{"formula": "K2CeAcSe4", "sg": "P2/m", "xc": "r2SCAN+rVV10", "E_above_hull [meV per atom]": 6, "cohesive energy [eV per atom]": 4.66, "crystal density [g cm⁻³]": 4.85, "SOC-corrected formation energy [eV per atom]": -2.054}
{"formula": "ZnGa2SeS3", "sg": "P1", "xc": "r2SCAN", "maximum TSM electromechanical coupling k² [%]": 0.5, "maximum effective transverse piezoelectric stress constant of a clamped thin film [C/m²]": 0.13, "maximum energy harvesting figure of merit [GPa]": 0.22}
{"formula": "Ba2CoSbO6", "sg": "I4/mmm", "case": "at 300 K", "xc": "r2SCAN+U", "phonon thermal conductivity in the a direction inside one 100 nm grain [W/mK]": 3.1, "lattice contribution to the thermal conductivity along b within one grain of size 100 nm [W/mK]": 3.1, "phonon thermal conductivity in the c direction inside one 100 nm grain [W/mK]": 5.1}
{"formula": "C28H38Br2Cu2N2P2PtS2", "sg": "P-1", "xc": "r2SCAN+rVV10", "ratio of bulk to shear moduli (K/G)": 2.12, "longitudinal sound velocity [km/s]": 2.94, "sound velocity v_T (shear mode) [km/s]": 1.58, "mean sound velocity v_m [km/s]": 1.76, "θ_D [K]": 238, "minimum phonon thermal conductivity [W/mK]": 0.69}